First-principles data

At the DFT (r2SCAN) level, Rb3Pd2F7 [I4/mmm, tetragonal] shows a distance to the next valence band of its spin of 0.00 eV.
According to DFT (r2SCAN), Ba2Eu(AsO4)2 [R-3m, rhombohedral] has a distance to the next valence band of its spin of 0.00 eV.
According to r²SCAN+U+rVV10, NaCa2MnCl8 [P2/m, monoclinic] has a distance to the next valence band of its spin of 0.00 eV.
According to r²SCAN+rVV10, RbNaIrCl6 [P312, trigonal] has a distance to the next valence band of its spin of 0.00 eV.
At the DFT (r2SCAN) level, BaEuCu2S2F2 [P4mm, tetragonal] shows a distance to the next valence band of its spin of 0.00 eV and a distance to the valence top of the other spin of 1.54 eV.
According to r²SCAN+U, Ra2CrUO6 [Fm-3m] has a distance to the next valence band of its spin of 0.97 eV and a distance to the valence top of the other spin of 0.24 eV.
According to r²SCAN+rVV10, Na3CeAc2S6 [C2/m, monoclinic] has a distance to the next valence band of its spin of 1.98 eV and a distance to the valence top of the other spin of 1.97 eV.
At the r²SCAN+U level, Na2MnGeO4 [Pc] shows a distance to the next valence band of its spin of 0.00 eV.
At the r²SCAN+U level, BaYMnO4 [Pnma] shows a distance to the next valence band of its spin of 0.00 eV.
At the DFT (r2SCAN) level, Ce2PdS4 [Fdd2, orthorhombic] shows a distance to the next valence band of its spin of 0.35 eV.
According to r²SCAN+U, Li4FeHfO6 [C2, monoclinic] has a distance to the next valence band of its spin of 0.89 eV.
According to r²SCAN+U, Na5CoO4 [Pbca, orthorhombic] has a distance to the next valence band of its spin of 0.00 eV.